Task: estimate the LDA result for face-centered cubic Pd.
Answer: volume of the unit cell 56.71 Å³ and number of atoms in the cell 4

Task: estimate the PBEsol result for Ta3Nb5 (space group P4/mmm).
Answer: volume of the unit cell (8 atoms) 140.6 Å³

Task: estimate the GFN1-xTB (tight binding) result for InGaAlP3 (space group Imm2).
Answer: conventional cell volume (Z = 2) 277.6 Å³

Q: What does PBEsol give for BiGaH6 (space group Fm-3m)?
A: The conventional cell volume (32 atoms) is 444.3 Å³.

Task: estimate the LDA result for SiCO4 (space group C2221).
Answer: cell volume (24 atoms) 233.6 Å³

Q: What does r2SCAN+rVV10 give for AgV3O8 (space group C2/m)?
A: The unit-cell volume (24 atoms) is 322.8 Å³.

Q: What does r2SCAN+SOC give for ZrInSb2 (space group Amm2)?
A: The unit cell volume is 200.8 Å³, the number of formula units Z is 2 and the volume per atom is 25.11 Å³.

Task: estimate the PET-MAD-S 1.6 (machine-learned potential) result for tetragonal Sr2MgWO6.
Answer: cell volume V (Z = 2) 247.3 Å³ and volume per atom 12.36 Å³

Task: estimate the PET-OMat-S (machine-learned potential) result for beta1-NiZn (space group P4/mmm).
Answer: conventional cell volume (Z = 1) 24.03 Å³

Q: What does r²SCAN give for Ag2WTe4 (space group I-42m)?
A: The unit-cell volume (Z = 2) is 461.3 Å³.

Q: What does LDA give for HfS3 (space group P21/m)?
A: The conventional cell volume is 150.8 Å³, the number of formula units Z is 2 and the volume per atom is 18.85 Å³.

Task: estimate the HSE06 result for MgCdSe2 (space group P-3m1).
Answer: unit cell volume 263.0 Å³ and number of formula units Z 3